DFT results

r²SCAN run on beta-cristobalite-type germanium dioxide [I-42d, No. 122], (211) surface plane (remark: may be polar) finished: surface energy = 1.24 J/m^2
GGA-PBEsol run on cubic CaCuLaPd [F-43m, No. 216], lutetium atom occupying a lanthanum lattice site, 1 in 8 finished: D(E) averaged from about 0.4 eV below to about 0.4 eV above E_F = 0.630 states/eV per atom
r²SCAN run on Bh CoPt finished: magnetic moment per atom = 1.18 μB per atom [measured: CoPt (L1_0, P4/mmm): saturation moment per atom 0.95 μB (sample only partially ordered, neutron diffraction)]
r²SCAN shifted to the HSE06 gap + spin-orbit coupling run on Li2PbSiSe2S2 [C2] finished: zero-frequency electronic refractive index = 2.68, electronic contribution to the dielectric constant = 7.17, refractive index n (λ = 589 nm) = 3.20, long-wavelength birefringence = 0.143, refractive-index anisotropy at 589 nm = 0.452, threshold energy for direct absorption of 1 per micrometer = 1.97 eV
r²SCAN run on orthorhombic ZrO2 (zirconia) [Pca2_1, No. 29] finished: mean static relative permittivity ε_s = 25.7, mean polar optical phonon energy = 78 meV, mean phonon energy = 46 meV [measured: ZrO2 (phase not stated): static permittivity 25 (gate dielectric)]
r²SCAN + spin-orbit coupling run on KNaS2O7 [P-1], electrons finished: maximum power factor divided by relaxation time at 300 K = 3.2 ×10¹⁰ W/(m K² s), maximum power factor divided by relaxation time at 600 K = 8.8 ×10¹⁰ W/(m K² s), maximum power factor divided by relaxation time at 900 K = 16 ×10¹⁰ W/(m K² s)
r²SCAN run on wurtzite-derived Mg2N3P (remark: signs depend on the cell's orientation) finished: e15 component of the piezoelectric stress tensor = 0.26 C m⁻², e24 component of the piezoelectric stress tensor = 0.06 C m⁻², e31 component of the piezoelectric stress tensor = 0.82 C m⁻², e32 component of the piezoelectric stress tensor = 0.84 C m⁻², e33 component of the piezoelectric stress tensor = -2.60 C m⁻²
r²SCAN + spin-orbit coupling run on K2Ag2GeBr6 [C2/m] finished: spin-orbit-induced spin splitting in the valence band = 0.00 meV, valence-band spin-splitting constant = 0.00 eV Å, spin-splitting energy ΔE (CB) = 0.00 meV, linear spin-splitting coefficient of the conduction band = 0.00 eV Å
r²SCAN+rVV10 run on monoclinic TiSe3 (titanium triselenide) [P2_1/m, No. 11], (001) surface plane, outermost layer 2 Se, subsurface Ti, from the bulk band edges finished: E_vac − E_CBM = 4.91 eV
HSE run on hexagonal CrN2 (chromium dinitride) [P6_3/mmc, No. 194], (10-12) surface plane, outermost layer CrN2, subsurface CrN2, from the bulk band edges finished: surface ionization energy = 4.89 eV
r²SCAN run on hexagonal BaTiO3 (barium titanate) [P6_3/mmc, No. 194] finished: bulk modulus (K) = 133 GPa [measured: BaTiO3 (P4mm): bulk modulus 156 GPa]
r²SCAN run on orthorhombic In5Ni2Sr [Immm, No. 71] finished: ΔE_f = -0.33 eV/atom
HSE run on monoclinic Cl6KTl2U [C2/m, No. 12] finished: calculated band gap = 2.02 eV
HSE run on monoclinic Na2Sc2Se6Ti [C2/m, No. 12] finished: calculated minimum direct band gap = 1.65 eV, calculated band-gap energy (incl. SOC) = 1.18 eV, calculated minimum direct band gap with spin-orbit coupling = 1.49 eV
r²SCAN run on orthorhombic B6Nb2Ti3 [Cmmm, No. 65] finished: spectral reflectance R(λ) at 450 nm = 48 %, spectral reflectance R(λ) at 550 nm = 48 %, spectral reflectance R(λ) at 633 nm = 53 %, spectral reflectance R(λ) at 650 nm = 54 %
optB88-vdW run on trigonal Al2BaO9Sr2Zr [P-3m1, No. 164] finished: D(E) averaged from about 0.4 eV below to about 0.4 eV above E_F = 0.630 states/eV per atom, mixing energy relative to Sr3ZrAl2O9 and Ba3ZrAl2O9 in the P-3m1 structure = 8.711 meV per atom
r²SCAN run on orthorhombic Ir2La3Pt2Si4 [Immm, No. 71] finished: calculated band gap = 0.00 eV
r²SCAN+rVV10 shifted to the HSE06 gap run on Cs4YNp3S8 [R-3m] finished: calculated onset energy in excess of the band gap E_g = 0.06 eV, threshold energy for direct absorption of 10 per micrometer = 2.16 eV, direct optical absorption coefficient α at λ = 589 nm = 9.5 per μm, theoretical maximum power conversion efficiency of a 0.5 μm thick solar cell from direct absorption = 31.0 %
r²SCAN run on cubic Mg6O8Ti [Fm-3m, No. 225] finished: vibrational frequency with the highest IR intensity = 393 cm^-1, maximum IR mode intensity = 5142 km/mol, sum of IR intensities = 10531 km/mol, highest polar longitudinal optical phonon frequency = 736 cm^-1
PBEsol + spin-orbit coupling run on tetragonal Au3Ge4Sr2Zn [P-4m2, No. 115] finished: a-axis resistivity at 300 K = 26 micro-ohm cm, resistivity parallel to c at 300 K = 64 micro-ohm cm
r²SCAN+rVV10 run on Sc(0001)/Ti5Si3(10−10) interface finished: work of separation W_sep = 3.25 J/m^2, work of adhesion (limited to the metal's work of cohesion) = 3.00 J/m^2, contact angle = 0 deg, interfacial separation = 2.04 angstrom
r²SCAN+rVV10 run on SrRuSb [P4/nmm] finished: bulk elastic modulus = 65 GPa
r²SCAN+rVV10 and r²SCAN run on tetragonal AgGaMg2Te4 [I-42m, No. 121] finished: maximum squared thickness-shear coupling factor = 0.7 %, maximum clamped-film piezoelectric constant e_31,f = 0.11 C m⁻², (e_31,f²/ε)_max = 0.2 GPa
r²SCAN run on trigonal O6Pt2Sr [P-31m, No. 162] finished: magnetic moment per atom = 0.00 μB per atom